Calculated properties

We ran r2SCAN meta-GGA on the (10-14) surface plane of Sc2SeS (No. 166) and found that its work function is 2.79 eV.
When the (10-12) surface plane of intermetallic Ti2PtAuAl2 (No. 187) (PtAl termination above Ti) is calculated with r2SCAN meta-GGA, the work function is 4.31 eV.
We ran r2SCAN meta-GGA on the (010) surface plane of barium iridium silicide (BaIr2Si9) (No. 15) (a half-occupied layer of Si termination above Ba) and found that its work function is 4.74 eV.
We ran DFT (PBEsol) on the (100) surface plane of copper phosphide (Cu8P) (No. 139) (thickness t = 7.6 Å) and found that its work function is 4.50 eV.